DFT results

[diffusion Monte Carlo on cohesion (with LDA's fixed nodes)] arsenic pentasulfide (Fdd2, orthorhombic): DMC atomization energy per atom = 3.00 eV per atom